DFT results

When Cl$_2$Ni$_2$O$_8$SrTe$_3$ in P2$_1$/c is calculated with hybrid DFT (HSE06), the calculated layer band gap is 4.49 eV.

We ran hybrid DFT (HSE06) on Cl$_8$Ga$_2$PaTl in P2/m and found that its calculated layer band gap is 2.19 eV.

When F$_{12}$MgSb$_2$ in C2 is calculated with hybrid DFT (HSE06), the calculated layer band gap is 7.09 eV.

We ran hybrid DFT (HSE06) on F$_5$SbSn in Pbcm and found that its calculated layer band gap is 5.40 eV.

We ran hybrid DFT (HSE06) on ordered Hg$_{0.5}$Cd$_{0.5}$Te in Pbcn and found that its calculated layer band gap is 2.22 eV.